Task: estimate the r2SCAN result for cubic Sc<sub>31</sub>IrAg<sub>32</sub> (No. 229).
Answer: conventional cell volume 2527 Å³ and number of atoms in the cell 128

Q: What does PBEsol give for brannerite-type ZnV<sub>2</sub>O<sub>6</sub>?
A: The volume of the conventional unit cell (18 atoms) is 195.3 Å³ and the volume per atom is 10.85 Å³.

Q: What does SevenNet-l3i5+D3(BJ) (machine-learned potential) give for monoclinic KGaH (No. 12)?
A: The unit cell volume is 255.2 Å³, the number of formula units Z is 4 and the volume per atom is 21.27 Å³.

Task: estimate the PET-OMat-S (machine-learned potential) result for InGa2AlP4 (P-42m).
Answer: conventional cell volume (8 atoms) 177.4 Å³